formula, space group, system, functional, remark, result
Li2ScTlS2Se2, P1, -2.25% uniaxial strain along [010], evGW0@r²SCAN, -, calculated band gap 3.3 eV
Sc2NiIn, P4/mmm, -, DFT (r2SCAN), -, mean interband ε2 from 800 to 2500 nm 21
Pd3Al, I4/mmm, -, BLYP, -, density of states within about 0.2 eV of the Fermi level 0.405 states/eV per atom; mean Fermi velocity 6.096 10⁵ m/s
AlSeO₄F, C2/c, 600 K, DFT (r2SCAN), -, lattice thermal conductivity 3.2 W/(m K); isotopically pure lattice thermal conductivity 3.2 W/(m K); lattice thermal conductivity in 100 nm grains 2.9 W/(m K); lattice thermal diffusivity 1.0 mm²/s; isochoric heat capacity 3.07 MJ/(m³ K); heat capacity weighted anharmonic linewidth percent of frequency 4.1
PbInFe₂, Imm2, -, PBEsol+DMFT, -, largest lasting moment of a d shell in the paramagnet 1.952 μB; largest instantaneous moment of a d shell 2.408 μB
MgMnNb₆, Pm-3, -, LAK, doubtful, density of states within about 0.2 eV of the Fermi level 0.571 states/eV per atom
SnO, Pca2₁, valence-band holes, HSE06 + SOC, -, highest power factor over relaxation time (300 K) 7.5 ×10¹⁰ W/(m K² s); highest power factor over relaxation time (600 K) 19 ×10¹⁰ W/(m K² s); highest power factor over relaxation time (900 K) 32 ×10¹⁰ W/(m K² s)
TaCoZn, Cmcm, -, DFT (r2SCAN), -, shear modulus 82.9 GPa; Young's modulus 220 GPa; Poisson ratio 0.33; density 12.3 g/cm³; hydrostatic bulk modulus 209 GPa; universal anisotropy index 0.77
CsRuS₂O₈, R-3, -, DFT (r2SCAN), -, mean Bader basin volume (Cs) 36.4 Å³; mean Bader basin volume (Ru) 12.0 Å³; mean Bader basin volume (S) 3.6 Å³; mean Bader basin volume (O) 14.9 Å³
C₃ClN, P2₁/m, -, rVV10, -, electron effective mass 1.09 m_e
olivine-type Mg₂GeSe₄, -, -, "Meep, on r²SCAN with the gap of HSE06", -, wire-grid extinction ratio at 248 nm 22.9 dB; wire-grid transmittance at 248 nm 46 %
delafossite GaCuO₂, -, -, GW (G0W0@r²SCAN), -, quasiparticle weight at valence top 0.69; quasiparticle weight at conduction bottom 0.76